Computed values

Al4Mg3C4Se (R-3m)
functional: DFT-r2SCAN
unit cell volume (hexagonal axes): 455.8 Å³
number of atoms in the cell: 36

Zr5O2N5 (Cm)
functional: DFT-r2SCAN
unit cell volume (Z = 4): 574.6 Å³
volume per atom: 11.97 Å³

Ta24W7Mo (Fm-3m)
functional: DFT-r2SCAN
unit cell volume: 2223 Å³
number of atoms in the cell: 128

Sn2Si6C7Ge (R3m)
functional: PET-OMAD-S (machine-learned potential)
unit cell volume (hexagonal axes, 48 atoms): 611.6 Å³

In3Ce (Pm-3m)
functional: r²SCAN+D4
unit cell volume (4 atoms): 102.4 Å³

Zn2PdTa2Zr (I4mm)
functional: DFT-r2SCAN
unit cell volume: 403.6 Å³
number of atoms in the cell: 24
volume per atom: 16.81 Å³

Cu2O (Cmcm)
functional: MACE-MPA-0 (machine-learned potential)
unit cell volume (Z = 4): 165.4 Å³
volume per atom: 13.78 Å³

RuRhAl2 (P4/mmm)
functional: DFT (LDA)
unit cell volume (Z = 1): 51.50 Å³
volume per atom: 12.88 Å³

Mo4WTa (C2/m)
functional: DFT-PBEsol
unit cell volume: 188.7 Å³
number of atoms in the cell: 12
volume per atom: 15.73 Å³

Ru8RhSr7F48 (P1)
functional: DFT-r2SCAN
unit cell volume (Z = 1): 851.8 Å³

Ga3P2Sb (Cm)
functional: MACE-MPA-0 (machine-learned potential)
unit cell volume: 569.2 Å³
number of atoms in the cell: 24

CuZn2La2 (C2/m)
functional: DFT-HSE06
unit cell volume (Z = 4): 478.2 Å³
volume per atom: 23.91 Å³

L12 GaFe3 (Pm-3m)
functional: DFT-r2SCAN
unit cell volume: 48.31 Å³
number of formula units Z: 1

half-Heusler PbNiTi
functional: DFT-r2SCAN
unit cell volume (12 atoms): 216.1 Å³

Fe2BaO6 (P-31m)
functional: DFT-r2SCAN
remark: not the ground state
unit cell volume: 120.2 Å³
number of atoms in the cell: 9

Al10NiMgTl2F36 (P-1)
functional: DFT-r2SCAN
unit cell volume: 609.0 Å³
number of atoms in the cell: 50

ThY2Si12O4 (R-3m)
functional: DFT-r2SCAN
unit cell volume (hexagonal axes, Z = 3): 1052 Å³
volume per atom: 18.45 Å³

MnP-type PdGe
functional: MACE-MPA-0 (machine-learned potential)
unit cell volume (Z = 4): 131.8 Å³
volume per atom: 16.48 Å³

GeC7 (P-43m)
functional: DFT-PBEsol
unit cell volume (8 atoms): 56.66 Å³

CuNi (I41/amd)
functional: PET-OMat-S (machine-learned potential)
unit cell volume (8 atoms): 89.47 Å³

SnHgTl2Te4 (I-42m)
functional: DFT-r2SCAN
unit cell volume: 542.9 Å³
number of formula units Z: 2
volume per atom: 33.93 Å³

CaMgC4 (Cmmm)
functional: PET-MAD-S 1.6 (machine-learned potential)
unit cell volume (12 atoms): 183.3 Å³
volume per atom: 15.28 Å³

PtScMg (Cmcm)
functional: MACE-MPA-0 (machine-learned potential)
unit cell volume: 225.3 Å³
number of formula units Z: 4

BiPu (Fm-3m)
functional: DFT-PBEsol
remark: not the ground state
unit cell volume (Z = 4): 250.4 Å³
volume per atom: 31.30 Å³

Ni2Nb (P63/mmc)
functional: DFT-PBEsol
unit cell volume: 149.7 Å³
number of formula units Z: 4

CuAu-ordered InGaP2 (P-4m2)
functional: DFT-PBE
unit cell volume (4 atoms): 94.86 Å³
volume per atom: 23.71 Å³

Re3Tl2Se6 (C2/c)
functional: r²SCAN+rVV10
unit cell volume (Z = 8): 2103 Å³

In2NaKBr8 (I-4m2)
functional: r²SCAN+rVV10
unit cell volume (24 atoms): 894.5 Å³

Ti3Hf3C4 (P3m1)
functional: MACE-MPA-0 (machine-learned potential)
unit cell volume: 140.2 Å³
number of formula units Z: 1

Sn5AgAs4 (I4/mmm)
functional: DFT-r2SCAN
unit cell volume (Z = 2): 477.4 Å³

Sc6Zn6Sn2Si (C2/m)
functional: OFR2
unit cell volume (30 atoms): 542.4 Å³
volume per atom: 18.08 Å³

ZrSb2 (P4/nmm)
functional: DFT-PBEsol
unit cell volume (6 atoms): 142.7 Å³